Compound  Space group  Case  expt.  Method  Remark  Formation energy [eV/atom]
CdAlBiTe  Pca21  -  -  r2SCAN+rVV10  -  -0.2
LiZrRhSi  F-43m  -  -  MS2  -  -0.7
Ca4Rh4Si3  C2/c  -  -  r2SCAN  -  -0.8
Fe5NiPt2  Pbam  -  -  r2SCAN  -  -0.2
Mg2In6Sn  C2/m  -  -  r2SCAN  -  0.0
Y3PdAg2  P-3m1  -  -  LDA  -  -0.5
PbO-type iron(II) telluride  -  -  -  MS2  -  -0.1
Na4Pt2S2TeSe  Cm  -  -  HSE06  -  -0.9
Ba(RuxCr1−x)2As2 (x = 0.75)  I4/mmm  disordered solid solution  -  r2SCAN  -  -0.8
ordered Cs0.5Rb0.5ZnP  P-3m1  -  -  PET-OMat-S (machine-learned potential)  -  -0.4
K5CdP2I  P63/mmc  -  -  r2SCAN  -  -0.7
BiSc3O6  R-3  -  -  LDA  -  -3.2
AgSn4  P4/nbm  -  -  r2SCAN  -  0.2
(NH4)6Sb4(SO4)3F12  P3  -  -  PBE  it relaxed far from the starting structure  -1.2
chalcopyrite silver aluminum telluride  -  -  -  PBEsol  -  -0.3
CsSrInBr6  P312  -  -  vdW-DF3-opt2  -  -1.7
GeP  R3m  -  GeP (C2/m): formation enthalpy = -21 kJ/mol (298.15 K)  rev-vdW-DF2  -  0.0
RaCd30S31  R-3  -  -  r2SCANh  -  -0.8
Ti6SnO  P63/m  -  -  r2SCAN  -  -0.9
Nb2Mn3Te  C2  -  -  r2SCAN  -  0.0
Mg2CdZnO4  R3m  -  -  r2SCAN-L  -  -2.1
BiAsO3  P21/m  -  -  HSE06  -  -1.2
ScAlTa2O8  Cmmm  -  -  r2SCAN+rVV10  -  -3.3
ZrRhBi  F-43m  -  -  r2SCAN  -  -0.8